{"formula": "orthorhombic potassium holmium copper selenide (KHo2CuSe4)", "sg": "Cmcm", "xc": "r2SCAN+rVV10 and r2SCAN", "averaged LO-phonon energy ELO [meV]": 21}
{"formula": "monoclinic lanthanum chromium oxide (La2CrO6)", "sg": "C2/c", "xc": "DFT (r2SCAN)", "averaged LO-phonon energy ELO [meV]": 51}
{"formula": "tetradymite-type Bi2Te2Se", "xc": "r2SCAN+rVV10 and r2SCAN", "averaged LO-phonon energy ELO [meV]": 16}
{"formula": "monoclinic gallium aluminum nitride (GaAl2N3)", "sg": "Cm", "xc": "DFT (r2SCAN)", "averaged LO-phonon energy ELO [meV]": 105}